tetragonal SrGa2Br6 (strontium gallium bromide) (P42/m) | derived from HSE06, and from the study of self-trapping (r²SCAN, with the carrier's self-interaction removed), with any spin-orbit correction | calculated band gap (including any spin-orbit correction) minus the self-trapped electron level depth: 2.02 eV